Computed values

Task: estimate the r²SCAN result for PtGeAs (space group Pbca).
Answer: field gradient Vzz (Ge) 14.7 ×10²¹ V/m², field gradient's asymmetry (Ge) 0.84, quadrupole coupling size (Ge) 69.7 MHz, highest NQR line (Ge) 10.9 MHz, field gradient Vzz (As) 5.48 ×10²¹ V/m² and field gradient's asymmetry (As) 0.90

Task: estimate the DD-RSH-CAM result for V_S in Cu₂ZnSiS₄ (space group Pmn2₁) (site 4b at 0.24 0.83 0.87) (remark: further charges may be stable).
Answer: transition level above valence band (+2/0) 0.67 eV, transition level below conduction band (+2/0) 2.63 eV, transition level above valence band (0/-1) 2.14 eV, transition level below conduction band (0/-1) 1.16 eV, transition level above valence band (-1/-2) 2.60 eV and transition level below conduction band (-1/-2) 0.69 eV

Q: What does r2SCAN+rVV10 give for Ba₂Ca₂BiPO (space group I4mm)?
A: The mean phonon frequency (Ba) is 82 cm-1, the mean phonon frequency (Ca) is 185 cm-1, the mean phonon frequency (Bi) is 77 cm-1, the mean phonon frequency (P) is 177 cm-1 and the mean phonon frequency (O) is 300 cm-1.

Q: What does r²SCAN give for La₃Fe₂Ga₃ (space group C2/m)?
A: The states at the Fermi level is 0.58 per eV per atom.

Task: estimate the r2SCAN+U result for A-site-ordered perovskite HoCu₃Fe₄O₁₂ (space group Im3̄).
Answer: formation energy -1.6 eV/atom

Q: What does r²SCAN give for ScMo₂O₇F (space group P2/c) (at 300 K)?
A: The lattice thermal conductivity (a) is 5.7 W/(m K), the lattice thermal conductivity (b) is 4.2 W/(m K) and the lattice thermal conductivity (c) is 5.4 W/(m K).

Q: What does r²SCAN give for Rb₂TiF₆ (space group P6₃mc)?
A: The electronic permittivity is 2.20, the ionic permittivity is 4.38, the refractive index is 1.48, the birefringence is 0.016, the reflectance below the gap is 0.038 and the electronic polarisability is 10.2 Å³ per formula unit.

Q: What does r²SCAN give for Mg₄RuIrSn₂ (space group P6̄m2)?
A: The bulk modulus is 97 GPa.

Task: estimate the r²SCAN result for KTbP2O7·2H2O (space group P21/c).
Answer: density 3.30 g/cm³

Q: What does r2SCAN+rVV10 give for Cs3Pu4Br12 (space group Immm)?
A: The volume is 40 Å³/atom.

Q: What does r²SCAN give for Ge₂O₃F₂ (space group P1̄) (at 600 K)?
A: The frequency below which heat is carried in 100 nm grains (50%) is 105 cm-1 and the frequency below which heat is carried in 100 nm grains (90%) is 314 cm-1.

Task: estimate the HSE06 result for N on Al's site in InAl7N8 (space group Cm) (site 4b at 0.34 0.25 0.18) (remark: further charges may be stable).
Answer: zero phonon line (hole capture at charge -1) 2.45 eV, relaxation energy (hole capture at charge -1) 1.02 eV, mean phonon energy (hole capture at charge -1) 78 meV, lower bound on the Huang Rhys factor (hole capture at charge -1) 13.1, classical barrier to nonradiative capture (hole capture at charge -1) 0.50 eV and emission peak if radiative (hole capture at charge -1) 1.43 eV

Q: What does r²SCAN give for TaN (space group P-62m)?
A: The plasma energy is 3.2 eV, the root mean square Fermi speed is 0.75 ×10⁶ m/s, the states of both spins at Fermi level is 0.08 per eV per atom, the electron phonon coupling lambda is 0.12, the transport electron phonon coupling is 0.13 and the phonon energy below which half of the transport coupling lies is 23 meV.

Task: estimate the PBEsol result for Ir₂BiSbSe₂ (space group P2₁).
Answer: formation energy -0.4 eV/atom

Task: estimate the r2SCAN+rVV10 result for Cs2CoS2 (space group Ibam) (at 300 K).
Answer: frequency below which heat is carried in 100 nm grains (50%) 34 cm-1 and frequency below which heat is carried in 100 nm grains (90%) 127 cm-1

Task: estimate the HSE06 result for LaBiS₃ (space group P2₁/m).
Answer: calculated band gap 1.9 eV

Q: What does r2SCAN+rVV10 give for the (010) surface of Ba2TiS4 (space group P21/m) (ending in S over Ba2TiS2, from the bulk band edges)?
A: The surface electron affinity is 3.5 eV.

Q: What does HISS give for HfAgSi₂ (space group P4/nmm) (on the lattice of HfCuSi2)?
A: The elastic constant C44 is 117.8 GPa, the Poisson's ratio (Hill average) is 0.270, the longitudinal speed of sound in a polycrystal is 6.014 km/s, the transverse speed of sound in a polycrystal is 3.378 km/s and the elastic Debye temperature is 453.6 K.

Q: What does r²SCAN give for Cd2Zn3S2Se3 (space group Imm2) (-1.5% uniaxial strain along [010]) (remark: without LO-TO splitting)?
A: The highest zone-center phonon frequency is 305 cm-1.

Task: estimate the r²SCAN result for Sc₄Co₂Rh (space group R3̄m).
Answer: nearest neighbours (Sc–Co) 2.67 Å and nearest neighbours (Sc–Rh) 2.75 Å

Q: What does r2SCAN+rVV10 give for CaLa₂YBi₄ (space group P2/m)?
A: The plasma frequency is 2.54 eV, the rms Fermi velocity is 4.28 ×10⁵ m/s, the resistivity times mean free path is 35.3 ×10⁻¹⁶ Ω m², the lowest plasma frequency is 2.39 eV, the highest plasma frequency is 2.65 eV and the resistivity times mean free path along best axis is 32.3 ×10⁻¹⁶ Ω m².

Task: estimate the r2SCAN+rVV10 result for a film of cubic InP(110) on α-Ge₃N₄(101̄0).
Answer: work of separation 1.82 J/m², shortest distance across 1.69 Å and interface dipole 0.328 eV

Q: What does r²SCAN give for Fe₆GeSi (space group P4/mmm)?
A: The field gradient Vzz (Ge) is -1.18 ×10²¹ V/m², the field gradient's asymmetry (Ge) is 0.00, the quadrupole coupling size (Ge) is 5.61 MHz, the highest NQR line (Ge) is 0.934 MHz, the field gradient Vzz (Si) is -0.28 ×10²¹ V/m² and the field gradient's asymmetry (Si) is 0.00.

Q: What does r²SCAN give for MoB₂O₆ (space group Cm)?
A: The shear modulus is 19 GPa and the Young's modulus is 46 GPa.